Cu₂LiSn [#194], spin-orbit: if heavy by the Boltzmann equation for a metal (on r2SCAN's electron-phonon coupling, with PBEsol's spin-orbit correction) → phonon contribution to the electrical resistivity at room temperature 7.54 uOhm cm, r2SCAN electron-phonon resistivity at room temperature in the lowest-resistivity direction, including any SOC correction 7.01 uOhm cm, resistivity anisotropy ρ_max/ρ_min (r2SCAN, with any spin-orbit correction) 1.12, r2SCAN electron mean free path at room temperature, including any spin-orbit correction 18.8 nm, r2SCAN Drude scattering time τ of electrons at room temperature, including any SOC correction 17.5 fs, r2SCAN resistivity of a square wire of width 8 nm at room temperature, including any spin-orbit correction 17.4 uOhm cm